When orthorhombic Co1 Ta1 V1 (Imma) is calculated with DFT (r2SCAN), the Co-site μ$_{spin}$ magnitude (incl. SOC) is 0.71 μB.
When Rh14SiGe (Fmm2) is calculated with DFT (r2SCAN), the formation energy per atom is -0.12 eV atom⁻¹.